Crystal & Symmetry & Case & Theory & Remark & Result \\
\hline
trigonal Ga2TeS & P-3m1, no. 164 & [1-100]–[0001] shear strain: +2.25% & rVV10 & - & lowest optical phonon at the zone centre (negative if imaginary) 19.23 cm⁻¹ \\
CaRuO4 & Pbcn & (001) surface, ending in O over O and CaRu & DFT-r2SCAN & - & outer atoms move out from slab middle (O) -0.06 Å \\
chalcopyrite CuAlS2 & I-42d, no. 122 & - & DD-r2SCANH with spin-orbit coupling & - & excess of the least direct gap over the band gap by DD-r2SCANH 0.00 eV \\
orthorhombic Ag7Au2In2Sn & Imm2, no. 44 & - & DFT-r2SCAN & - & plasma frequency 5.95 eV; rms Fermi velocity 10.2 ×10⁵ m/s; resistivity times mean free path 14.7 ×10⁻¹⁶ Ω m²; lowest plasma frequency 4.60 eV; highest plasma frequency 7.02 eV; resistivity times mean free path along best axis 11.2 ×10⁻¹⁶ Ω m² \\
wurtz-stannite Cu2FeSiS4 & - & - & DFT-r2SCAN & - & gap slope with pressure -6.4 meV/GPa; calculated gap slope with log volume 0.54 eV; calculated least direct gap slope with log volume 0.51 eV; log moment slope with log volume 0.16; hydrostatic bulk modulus 85.0 GPa \\
orthorhombic CuSbS & Pmn2_1, no. 31 & - & DFT-r2SCAN & metallic, and in good metals electrons carry most of the heat & bulk over shear modulus 3.32; longitudinal sound speed 4.21 km/s; transverse sound speed 1.95 km/s; mean sound speed 2.20 km/s; Debye temperature 243 K; minimum lattice thermal conductivity 0.62 W/(m K) \\
InGa2B2P5 & R3m & - & DFT-HSE06 & - & calculated band gap 0.78 eV \\
orthorhombic CdZn4Se4Te & Imm2, no. 44 & under 1.5 GPa & MACE-MPA-0+D3(BJ) (machine-learned potential) & - & volume 24.4 Å³/atom \\
tetragonal Th3Ni2B2C3 & I4/mmm, no. 139 & - & DFT-r2SCAN & - & net moment 0.00 μB/atom \\
orthorhombic Hg2CdTe2Se & Cmc2_1, no. 36 & S interstitial & the study of a defect (r2SCAN+rVV10, against HSE06's band edges) & - & defect's formation energy in mid-gap, under the growth that favours it 1.34 eV; interstitial's formation energy in mid-gap, from its element 1.04 eV \\
tetragonal ZrGeO4 & I4_1/a, no. 88 & Zr diffusing interstitially, ion charge: 4, path: the easiest & HSE06 on a learned potential's paths & - & migration barrier 3.26 eV \\
ErRhSn & P-62m & (11-21) surface, ending in 2 Rh over 2 Er and, on the other side, ending in Rh over Sn & DFT-r2SCAN & - & mean surface energy 1.23 J/m²; mean tensile surface stress averaged over directions 1.7 N/m \\